Q: What does r2SCAN+rVV10 give for Sc$_7$C$_5$ [C2/m]?
A: The unit cell volume is 338.4 Å³ and the number of atoms in the cell is 24.